DFT results

Compound  Symmetry  measured  Functional  Result
PbBi$_2$Se$_4$  R$\bar{3}$m  -  r2SCAN+rVV10  energy above the convex hull 1 meV/atom; E$_{coh}$ 3.22 eV atom⁻¹; volumetric mass density 7.70 g/cm³; energy of formation including the spin-orbit interaction -0.401 eV atom⁻¹
C$_{10}$H$_{10}$CuN$_2$O$_6$P$_2$  P$\bar{1}$  -  r2SCAN+rVV10  energy above the convex hull 215 meV/atom; E$_{coh}$ 5.04 eV atom⁻¹; volumetric mass density 1.99 g/cm³
Fr$_4$CaMg$_3$F$_{12}$  R$\bar{3}$m  -  DFT-r2SCAN  energy above the convex hull 0.0 meV/atom; volumetric mass density 5.88 g/cm³; energy of formation including the spin-orbit interaction -3.529 eV atom⁻¹
Sr$_2$CaMg  I4/mmm  -  DFT-r2SCAN  energy above the convex hull 43 meV/atom; E$_{coh}$ 1.86 eV atom⁻¹; volumetric mass density 2.28 g/cm³
LiCrGe2O6  C2/c  -  r2SCAN+U  energy above the convex hull 43 meV/atom; volumetric mass density 4.47 g/cm³
Na2TlSbBr6  R3  -  r2SCAN+rVV10  energy above the convex hull 38 meV/atom; E$_{coh}$ 2.78 eV atom⁻¹; volumetric mass density 4.36 g/cm³; energy of formation including the spin-orbit interaction -1.126 eV atom⁻¹
CsPSeS$_2$  Immm  -  r2SCAN+rVV10  energy above the convex hull 5 meV/atom; E$_{coh}$ 3.42 eV atom⁻¹; volumetric mass density 3.38 g/cm³
CaMnSi2O6  C2/c  density 3.45 g/cm³ (johannsenite)  r2SCAN+U  energy above the convex hull 0.0 meV/atom; volumetric mass density 3.55 g/cm³
CsAgBr$_2$  P4/nmm  -  r2SCAN+rVV10  energy above the convex hull 0.0 meV/atom; E$_{coh}$ 2.98 eV atom⁻¹; volumetric mass density 4.80 g/cm³
BaPb$_2$TeO$_6$  P2$_1$/c  -  DFT-r2SCAN  energy above the convex hull 30 meV/atom; E$_{coh}$ 4.36 eV atom⁻¹; volumetric mass density 7.68 g/cm³; energy of formation including the spin-orbit interaction -1.594 eV atom⁻¹
RbPu2F8  C2/m  -  DFT-r2SCAN  energy above the convex hull 0.0 meV/atom; E$_{coh}$ 5.21 eV atom⁻¹; volumetric mass density 7.01 g/cm³; energy of formation including the spin-orbit interaction -3.919 eV atom⁻¹
KVBr2F4  C2/m  -  r2SCAN+rVV10  energy above the convex hull 100 meV/atom; E$_{coh}$ 3.95 eV atom⁻¹; volumetric mass density 3.45 g/cm³
K$_2$BrCl$_8$  P$\bar{1}$  -  r2SCAN+rVV10  energy above the convex hull 95 meV/atom; E$_{coh}$ 2.14 eV atom⁻¹; volumetric mass density 2.29 g/cm³
CeCu₂S₄Tl₂  C2/m  -  DFT-r2SCAN  energy above the convex hull 0.0 meV/atom; E$_{coh}$ 4.07 eV atom⁻¹; volumetric mass density 6.47 g/cm³; energy of formation including the spin-orbit interaction -0.957 eV atom⁻¹
MoSb$_2$O$_6$  P$\bar{1}$  -  DFT-r2SCAN  energy above the convex hull 0.0 meV/atom; E$_{coh}$ 4.81 eV atom⁻¹; volumetric mass density 5.60 g/cm³; energy of formation including the spin-orbit interaction -1.718 eV atom⁻¹
monoclinic rubidium tantalate  C2/m  -  DFT-r2SCAN  energy above the convex hull 0.0 meV/atom; E$_{coh}$ 6.30 eV atom⁻¹; volumetric mass density 6.27 g/cm³; energy of formation including the spin-orbit interaction -2.851 eV atom⁻¹